Computed values

## orthorhombic Cs2HfSeS2 [#63]
r2SCAN+rVV10 results
calculated least direct gap with spin-orbit coupling: 2.22 eV

## triclinic C28H28N2O8 [#2]
r2SCAN+rVV10 results
electrons per atom (filled shells, N 2p): 3.5
band centre from the valence band top (filled shells, N 2p): -3.34 eV

## orthorhombic Sr2ZnSnS5 [#36]
r2SCAN results
remark: signs depend on the cell's orientation
electrons' part of the Pockels coefficient (r13): 1.04 pm/V
electrons' part of the Pockels coefficient (r23): -0.95 pm/V
electrons' part of the Pockels coefficient (r51): 1.13 pm/V
electrons' part of the Pockels coefficient (r42): -0.95 pm/V
electrons' part of the Pockels coefficient (r33): 1.65 pm/V

## triclinic CrTa2O5N [#1]
r2SCAN+U results
mean Bader charge (Cr): 1.90 e
mean Bader charge (Ta): 2.96 e
mean Bader charge (O): -1.27 e
mean Bader charge (N): -1.48 e

## hexagonal Ni2Nb9S6 [#189]
r2SCAN+rVV10 results
magnetic moment: 0.00 μB per atom

## tetragonal scheelite BiVO4
G0W0 from r2SCAN, before the exciton results
calculated band gap by G0W0, before the exciton: 3.50 eV

## orthorhombic CrFeB [#46]
r2SCAN results
reflectance (450 nm): 53 %
reflectance (550 nm): 57 %
reflectance (633 nm): 56 %
reflectance (650 nm): 56 %

## TlSe-type KInS2 [I4/mcm]
LDA results
remark: doubtful: it includes the strain energy of another functional's geometry
formation energy: -1.02 eV per atom

## monoclinic BiSb7Te12 [#12]
r2SCAN+rVV10 results
hole mass (along a): 0.099 m_e
hole mass (along b): 0.10 m_e
hole mass (normal to the ab plane): 0.27 m_e

## A15 Ta3Sb(110), outermost layer a half layer of Sb, subsurface Ta
r2SCAN results
outer atoms move out from slab middle (Sb): -0.02 Å

## orthorhombic CuC2O4·3H2O [#54]
r2SCAN+U+rVV10 results
Curie temperature: 0.52 K
mean field temperature: 3.9 K
Curie Weiss temperature: 3.9 K
magnon bandwidth: 4.0 meV

## LaAcNi2Sb2 [P-3m1]
r2SCAN results
wavelength (dip in reflectance): 470 nm
reflectance (dip in reflectance): 32 %

## cubic Ti2FeCo [#225]
r2SCAN results
unscreened plasma energy of free electrons: 4.60 eV
lowest plasmon: 15.92 eV
sunlight absorbed by an opaque piece: 45 %
daylight through a 10 nm film: 17 %
mean interband ε2 from 800 to 2500 nm: 17

## cubic Ra4Nb3VO12 [#229]
r2SCAN results
magnon bandwidth: 121 meV

## tetragonal La2Pt4InAl3 [#115]
r2SCAN results
states at the Fermi level: 0.67 per eV per atom

## AgCuCl6 [R-3]
LDA results
lowest optical phonon at the zone centre (negative if imaginary): 61.33 cm⁻¹